| Crystal | expt. | Theory | Remark | Result |
|---|---|---|---|---|
| trigonal magnesium chloride (0001)/cubic rubidium hexachloroplatinate (111) heterointerface | - | r²SCAN+rVV10 with HSE06 band edges | - | valence offset (film less substrate) -1.59 eV; conduction offset (film less substrate) 2.40 eV |
| tetragonal strontium disulfide (112)/hexagonal SrAgP(10-12) heterointerface | - | r²SCAN+rVV10 with HSE06 band edges | - | valence offset (film less substrate) -1.38 eV; conduction offset (film less substrate) 0.05 eV |
| tetragonal magnesium silicon arsenide (110)/tetragonal copper aluminum diselenide (110) heterointerface | - | r²SCAN+rVV10 | this method missed its lab check | valence offset (film less substrate) -0.29 eV; conduction offset (film less substrate) -0.37 eV |
| cubic germanium(110)/tetragonal copper aluminum diselenide (110) heterointerface | - | r²SCAN+rVV10 with HSE06 band edges | not checked against measurements | valence offset (film less substrate) 1.40 eV; conduction offset (film less substrate) -0.24 eV |
| orthorhombic strontium indate (001)/monoclinic bismuth vanadate (110) heterointerface | - | r²SCAN+rVV10 with HSE06 band edges | - | valence offset (film less substrate) -0.0735 eV; conduction offset (film less substrate) 0.275 eV |
| trigonal Hf2N2S(0001)/rhombohedral gallium germanium telluride (0001) heterointerface | - | r²SCAN+rVV10 with HSE06 band edges | - | valence offset (film less substrate) -1.27 eV; conduction offset (film less substrate) -0.33 eV |
| rhombohedral manganese titanate (10-14)/rhombohedral barium hexafluorotitanate (01-12) heterointerface | - | r²SCAN+rVV10 with HSE06 band edges | - | valence offset (film less substrate) 4.00 eV; conduction offset (film less substrate) 0.72 eV |
| orthorhombic Si2CN4(100)/rhombohedral RbErO2(10-14) heterointerface | - | r²SCAN+rVV10 with HSE06 band edges | 4f levels left out | valence offset (film less substrate) -0.51 eV; conduction offset (film less substrate) 0.17 eV |
| orthorhombic germanium selenide (100)/orthorhombic ScAlN2(100) [wurtzite (11-20)] heterointerface | - | r²SCAN+rVV10 with HSE06 band edges | - | valence offset (film less substrate) 1.55 eV; conduction offset (film less substrate) -1.33 eV |
| trigonal Ho2O2Se(01-11)/orthorhombic MgTe2O5(010) heterointerface | - | r²SCAN+rVV10 with HSE06 band edges | 4f levels left out | valence offset (film less substrate) 1.21 eV; conduction offset (film less substrate) 0.90 eV |
| Fm-3m CaO(100) on F-43m GaAs(110) | - | r²SCAN+rVV10 with HSE06 band edges | - | valence offset (film less substrate) -1.77 eV; conduction offset (film less substrate) 2.24 eV |
| cubic gallium arsenide (111)B/hexagonal CaIn2P2(0001) heterointerface, fit 2 | - | r²SCAN+rVV10 with HSE06 band edges | - | valence offset (film less substrate) -0.301 eV; conduction offset (film less substrate) -0.137 eV |
| rhombohedral germanium telluride (11-20)/silica(100) (I-42d) heterointerface | - | r²SCAN+rVV10 with HSE06 band edges | - | valence offset (film less substrate) 4.55 eV |
| tetragonal AlInAs2(100) [zincblende (110)]/tetragonal AlInP2(112) [zincblende (110)] heterointerface, fit 4 | - | r²SCAN+rVV10 | not checked against measurements | valence offset (film less substrate) 0.51 eV; conduction offset (film less substrate) -0.16 eV |
| trigonal lanthanum oxysulfide (0001)/trigonal hafnium disulfide (0001) heterointerface | - | r²SCAN+rVV10 with HSE06 band edges | - | valence offset (film less substrate) 1.02 eV; conduction offset (film less substrate) 3.26 eV |
| cubic zinc telluride (110)/rhombohedral RbLuSe2(10-14) heterointerface | - | r²SCAN+rVV10 with HSE06 band edges | - | valence offset (film less substrate) 0.377 eV; conduction offset (film less substrate) -0.244 eV |
| cubic aluminum arsenide (110)/cubic indium antimonide (110) heterointerface | - | r²SCAN+rVV10 with HSE06 band edges | - | valence offset (film less substrate) -0.95 eV; conduction offset (film less substrate) 0.94 eV |
| cubic zinc sulfide (110)/orthorhombic Cs2Se3(010) heterointerface | - | r²SCAN+rVV10 with HSE06 band edges | - | valence offset (film less substrate) -2.48 eV; conduction offset (film less substrate) -0.719 eV |
| I41/amd YPO4(100) on I41/amd TbVO4(100) | - | r²SCAN+rVV10 with HSE06 band edges | 4f levels left out | valence offset (film less substrate) 0.0103 eV; conduction offset (film less substrate) 3.43 eV |
| cubic gallium arsenide (100)/tetragonal InGaP2(001) [zincblende (100)] heterointerface, fit 4 | the interface of Ga0.5In0.5P with GaAs: valence band offset = 262 meV (GaAs's edge is the higher, film, lattice-matched, from band gap difference of 483 meV minus measured conduction band offset, infrared intersubband absorption); the interface of GaAs with Ga0.5In0.5P: conduction band offset = 137 meV (Ga0.5In0.5P's edge is the higher, composition x about 0.5, BEEM spectroscopy) | r²SCAN+rVV10 with HSE06 band edges | not checked against measurements | valence offset (film less substrate) 0.40 eV; conduction offset (film less substrate) -0.08 eV |
| hexagonal silicon nitride (10-10)/tetragonal BST50(100) [perovskite (110)] heterointerface | - | r²SCAN+rVV10 with HSE06 band edges | - | valence offset (film less substrate) 1.29 eV; conduction offset (film less substrate) 3.78 eV |
| orthorhombic calcium stannate (100)/orthorhombic lanthanum rhodate (100) heterointerface | - | r²SCAN+rVV10 with HSE06 band edges | - | valence offset (film less substrate) -1.85 eV; conduction offset (film less substrate) 0.210 eV |
| Fm-3m PbSe(111) on F-43m InP(111)B, fit 3 | - | r²SCAN+rVV10 with HSE06 band edges | - | valence offset (film less substrate) 0.393 eV; conduction offset (film less substrate) -0.678 eV |
| rhombohedral cesium oxide (0001)/cubic strontium fluoride (111) heterointerface | - | r²SCAN+rVV10 with HSE06 band edges | - | valence offset (film less substrate) 7.14 eV; conduction offset (film less substrate) 0.340 eV |